First-principles data

formula	space group	theory	estimated lowest Eu²⁺ 4f→5d absorption energy [eV]
Ba3Rb6P4S16	P-4, tetragonal	r²SCAN+U ΔSCF, scaled to measurement	2.61